r²SCAN+U predicts that K4 Np1 O12 Pu3 [C2/m] has an absolute value of the spin moment μ_S at the Np site (SOC included) of 0.98 μ_B. DFT-r2SCAN predicts that Fe2 Ta1 Ti3 [P4/mmm] has an absolute value of the spin moment μ_S at the Fe site (SOC included) of 1.18 μ_B and a net spin magnetisation including spin-orbit coupling of 0.30 μB per formula unit. DFT-r2SCAN gives WMnFe [Imma] an absolute value of the spin moment μ_S at the Fe site (SOC included) of 2.12 μ_B. r²SCAN+U predicts that Fe1 O8 Pu1 Y2 [Cmmm] has an absolute value of the spin moment μ_S at the Fe site (SOC included) of 3.86 μ_B and an absolute value of the spin moment μ_S at the Pu site (SOC included) of 1.13 μ_B. DFT-r2SCAN gives Co5Pt4 [I4/mmm] an absolute value of the spin moment μ_S at the Co site (SOC included) of 2.15 μ_B, an absolute value of the spin moment μ_S at the Pt site (SOC included) of 0.34 μ_B and a net spin magnetisation including spin-orbit coupling of 11.51 μB per formula unit. r²SCAN+rVV10 gives Cs4 Pa1 S8 Y3 [R-3m] an absolute value of the spin moment μ_S at the Pa site (SOC included) of 0.92 μ_B. DFT-r2SCAN predicts that Co3 Ir1 [I4/mmm] has an absolute value of the spin moment μ_S at the Co site (SOC included) of 2.08 μ_B, an absolute value of the spin moment μ_S at the Ir site (SOC included) of 0.86 μ_B and a net spin magnetisation including spin-orbit coupling of 6.82 μB per formula unit. r²SCAN+rVV10 predicts that S4 Se2 Ta2 W1 [P3m1] has an absolute value of the spin moment μ_S at the Ta site (SOC included) of 0.27 μ_B and a net spin magnetisation including spin-orbit coupling of 1.21 μB per formula unit. r²SCAN+rVV10 predicts that Cl7 Rb3 Ta1 [P4/mbm] has an absolute value of the spin moment μ_S at the Ta site (SOC included) of 0.51 μ_B and a net spin magnetisation including spin-orbit coupling of 0.95 μB per formula unit. r²SCAN+U predicts that Ba2 O6 Pu1 Zr1 [Fm-3m] has an absolute value of the spin moment μ_S at the Pu site (SOC included) of 3.37 μ_B. r²SCAN+rVV10 gives RbGdHgSe3 [Cmcm] an absolute value of the spin moment μ_S at the Gd site (SOC included) of 6.96 μ_B. DFT-r2SCAN gives Li2 Pu1 S6 Zr2 [C2/m] an absolute value of the spin moment μ_S at the Pu site (SOC included) of 4.56 μ_B and an absolute value of the spin moment μ_S at the Zr site (SOC included) of 0.18 μ_B. r²SCAN+rVV10 predicts that Y8SnSb5 [I-4] has an absolute value of the spin moment μ_S at the Y site (SOC included) of 0.28 μ_B and a net spin magnetisation including spin-orbit coupling of 4.79 μB per formula unit. r²SCAN+rVV10 predicts that Rb2SrUSe4 [P2/m] has an absolute value of the spin moment μ_S at the U site (SOC included) of 1.89 μ_B and a net spin magnetisation including spin-orbit coupling of 1.91 μB per formula unit. r²SCAN+U predicts that BiNi2O4 [Fd-3m] has an absolute value of the spin moment μ_S at the Ni site (SOC included) of 1.64 μ_B and a net spin magnetisation including spin-orbit coupling of 3.17 μB per formula unit. r²SCAN+U gives Cu1 Ge2 O7 Ra2 [P-421m] an absolute value of the spin moment μ_S at the Cu site (SOC included) of 0.72 μ_B. DFT-r2SCAN gives Co8 W1 [I4/mmm] an absolute value of the spin moment μ_S at the W site (SOC included) of 0.35 μ_B and a net spin magnetisation including spin-orbit coupling of 12.41 μB per formula unit. r²SCAN+U gives Fe1 O6 Pa1 V2 [P1] an absolute value of the spin moment μ_S at the Fe site (SOC included) of 3.41 μ_B. DFT-r2SCAN gives Cu1 O6 Sr2 Ta1 [Fm-3m] an absolute value of the spin moment μ_S at the Cu site (SOC included) of 1.03 μ_B. DFT-r2SCAN predicts that CmCd3P3 [P63/mmc] has a magnitude of the Cm spin magnetic moment with spin-orbit coupling of 6.55 μ_B. DFT-r2SCAN gives Li4 O6 Re1 Zn1 [C2] an absolute value of the spin moment μ_S at the Re site (SOC included) of 0.41 μ_B. DFT-r2SCAN predicts that Li2 Pa1 S3 [C2/m] has an absolute value of the spin moment μ_S at the Pa site (SOC included) of 0.82 μ_B. DFT-r2SCAN predicts that N4 Np1 Pa1 Zr2 [P2/m] has an absolute value of the spin moment μ_S at the Np site (SOC included) of 2.72 μ_B. DFT-r2SCAN predicts that Hf4 Mn3 Ni1 [P2/m] has an absolute value of the spin moment μ_S at the Ni site (SOC included) of 0.51 μ_B.